DFT (LDA) predicts that NbCoSn intermetallic (F-43m) has a volume of the unit cell (Z = 4) of 199.0 Å³. MACE-MPA-0+D3(BJ) (machine-learned potential) gives W₂S₃Se (Cm) a volume of the conventional unit cell of 440.7 Å³ and a number of atoms in the cell of 24. r²SCAN+U predicts that CaMg30MnO32 (P4/mmm) has a unit cell volume of 608.6 Å³ and a number of formula units Z of 1. DFT (r2SCAN) gives Mn₂FeAlC (manganese iron aluminum carbide) (P4/mmm) a cell volume of 59.70 Å³ and a number of formula units Z of 1. hybrid DFT (HSE06) gives NaHSe (R3m) a unit-cell volume (hexagonal axes) of 177.2 Å³ and a number of formula units Z of 3. r²SCAN+rVV10 predicts that KBa₂BiO₅ (potassium barium bismuth oxide) (Immm) has a unit cell volume of 334.0 Å³ and a number of atoms in the cell of 18. DFT (PBE) gives SnGeSe₄ (Cmmm) a unit-cell volume of 321.0 Å³ and a number of formula units Z of 2. DFT (r2SCAN) predicts that RbCd₂Tl₂ intermetallic (I4/mmm) has a unit cell volume (10 atoms) of 323.3 Å³. DFT (r2SCAN) gives LiZnSi (F-43m) a cell volume of 196.8 Å³ and a number of atoms in the cell of 12. DFT (r2SCAN) predicts that Mn2FeB2 (I-4m2) has a conventional cell volume of 181.0 Å³ and a number of atoms in the cell of 20. r²SCAN+rVV10 gives AcCBr (C2/m) a unit cell volume (Z = 4) of 329.0 Å³ and a volume per atom of 27.42 Å³. PET-MAD-S 1.6+D3(BJ) (machine-learned potential) predicts that PtCl3I (C2/m) (remark: doubtful) has a unit-cell volume of 496.7 Å³ and a number of formula units Z of 4. DFT (PBEsol) predicts that Cd₄Zn₄S₅Se₃ (P3m1) has a unit-cell volume of 368.8 Å³ and a number of formula units Z of 1. r²SCAN+rVV10 predicts that Ba₃GeO₅ (P-43m) has a unit-cell volume (Z = 1) of 170.5 Å³. DFT (r2SCAN) predicts that V₃Sb₂ (vanadium antimonide) (R-3m) has a cell volume (hexagonal axes) of 533.2 Å³ and a number of atoms in the cell of 30. DFT (PBE) gives Ni7Ag2Cu19 (P4/mmm) a volume of the unit cell of 337.1 Å³, a number of atoms in the cell of 28 and a volume per atom of 12.04 Å³.